## Rb3ClI2 (P-3m1)
AM05 results
unit-cell volume (6 atoms): 277.8 Å³

## Ga6P3SbAs2 (Cm)
HSE06 hybrid DFT results
unit-cell volume: 540.7 Å³
number of atoms in the cell: 24
volume per atom: 22.53 Å³